Formula; Symmetry; Method; Result
Ta5Pt; Cmmm; EAM (force field); "volume of the conventional unit cell (Z = 2) 214.2 Å³; volume per atom 17.85 Å³"
Sn2SiC; R3m; r²SCAN+rVV10; "volume of the conventional unit cell (hexagonal axes) 238.5 Å³; number of formula units Z 3"
Cd3Se2Te; P3m1; Stillinger-Weber (force field); "volume of the conventional unit cell 178.1 Å³; number of formula units Z 1"
SiGeO4; Cmmm; SCAN; volume of the conventional unit cell (12 atoms) 102.3 Å³
half-Heusler NbFeSb; -; r²SCAN; volume of the conventional unit cell (12 atoms) 208.0 Å³
AlB2-type MoB2; -; PBE+rVV10L; volume of the conventional unit cell (Z = 1) 26.34 Å³
AgInAu2Sn; P3m1; PET-OMat-S (machine-learned potential); volume of the conventional unit cell (5 atoms) 113.9 Å³
TiCoAl; I4mm; HSE; "volume of the conventional unit cell 79.62 Å³; number of formula units Z 2; volume per atom 13.27 Å³"
CsRbRe2O8; I-4; r²SCAN; "volume of the conventional unit cell 483.1 Å³; number of formula units Z 2; volume per atom 20.13 Å³"
K3Mo2Cl9; R3; r²SCAN+U; "volume of the conventional unit cell (hexagonal axes) 1170 Å³; number of formula units Z 3"
Y2CuB4O10; P2_1/c; r²SCAN+U; volume of the conventional unit cell (34 atoms) 308.7 Å³
Fe2CoPd; P4/mmm; DFT-LDA; volume of the conventional unit cell (Z = 1) 46.42 Å³